When CdZn₄Se₄Te [R3m, #160] is calculated with PET-MAD-S 1.6 (machine-learned potential), the unit cell volume (hexagonal axes) is 747.9 Å³, the number of formula units Z is 3 and the volume per atom is 24.93 Å³. We ran r²SCAN+rVV10 on PtHfTeSe₆ [P2/m, #10] and found that its conventional cell volume (Z = 4) is 971.6 Å³ and its volume per atom is 26.99 Å³.